Within MACE-MPA-0 (machine-learned potential), orthorhombic MnNi5 [Amm2] is found to have a bulk modulus K of 162 GPa. Within r²SCAN shifted to the HSE06 gap, monoclinic TbWN3 [P2_1/m] is found to have a n(0) of 2.53, a high-frequency dielectric constant ε∞ of 6.40, an optical constant n at 589 nm of 2.69, a long-wavelength refractive-index anisotropy of 0.141, a birefringence at a wavelength of 589 nm of 0.176 and a νd of 11. tetragonal KBS2O8 [P4/ncc] was studied in r²SCAN shifted to the HSE06 gap, where its direct-transition absorption onset at α = 1 × 10⁴ cm⁻¹ equals 9.67 eV, its calculated blueshift of the absorption onset from the bandgap equals 1.13 eV, its direct-transition absorption onset at α = 10 × 10⁴ cm⁻¹ equals 10.03 eV, its optical absorption coefficient for vertical transitions at a wavelength of 589 nm equals 0.00 per μm and its photovoltaic efficiency limit of a 0.5 μm film from direct optical transitions equals 0.0 %. Within r²SCAN+U+rVV10, monoclinic CrSbI6 [C2] is found to have an E_above_hull of 19 meV per atom, a calculated density of 5.08 g cm⁻³ and a DFT+SOC formation energy of -0.434 eV/atom. Within PET-OMAD-S (machine-learned potential), monoclinic ordered Ba1.5Sr0.5Ag2S3 [Cm] is found to have a bulk modulus K of 52 GPa. Within r2SCAN, orthorhombic Mg4PdSn2 [Cmmm] is found to have a Pd-4d N(EF) per eV per Pd atom of 0.18, a Sn-5s N(EF) per eV per Sn atom of 0.039 and a Sn-5p N(EF) per eV per Sn atom of 0.61. Within r²SCAN + spin-orbit coupling, triclinic CaWON2 [P1] (remark: The undoped crystal's own electrons and holes change the coefficient by 10 μV/K or more up to 10¹⁸ per cm³ at 900 K, and the second set's often at heavier doping and lower temperature too. Those values hang on the gap, and on giving electrons and holes the same relaxation time. r2SCAN usually makes a gap too narrow. HSE06 gives these bands a gap of 1.62 eV) is found to have a ratio of electrical conductivity to relaxation time along the highest-conductivity axis at 600 K without doping of 0.00054 ×10¹⁸ per Ω m s, a ratio of electrical conductivity to relaxation time along the highest-conductivity axis at 900 K without doping of 0.029 ×10¹⁸ per Ω m s, an electrical conductivity divided by relaxation time (undoped, second-best conducting axis, 600 K) of 0.00031 ×10¹⁸ per Ω m s, an electrical conductivity divided by relaxation time (undoped, second-best conducting axis, 900 K) of 0.015 ×10¹⁸ per Ω m s, an undoped electrical conductivity normalised by relaxation time τ (third principal axis, 600 K) of 0.00021 ×10¹⁸ per Ω m s and an undoped electrical conductivity normalised by relaxation time τ (third principal axis, 900 K) of 0.011 ×10¹⁸ per Ω m s. hexagonal Zr3Al3C5 [P6_3/mmc] (wavelength: 690, thickness: 10) was studied in r²SCAN+rVV10, where its minimum plasma energy over polarizations equals 0.54 eV, its intermediate principal plasma energy normalized to the largest equals 1, its energy width ΔE of the transparent range above the lowest plasmon resonance equals 0.13 eV, its reflectance R at λ = 690 nm equals 42 %, its negative of the ratio of the real to the imaginary part of the permittivity at 690 nm equals 0.00 and its perceptual lightness L* equals 59.